Simulation summary

rev-vdW-DF2 gives Mo2Sn2PtS10 in No. 164 a magnetic moment of 0.00 μB per formula unit.
PBEsol gives Be3Sc2Si6O18 in P6/mcc a total magnetic moment of 0.00 μB/formula unit.
r2SCAN+D4 predicts that BiTe2Br4 in No. 2 has a total magnetic moment of 0.00 μB per formula unit.
r²SCAN gives Mn6BeB2H in No. 69 a total spin moment of 0.00 μB/formula unit.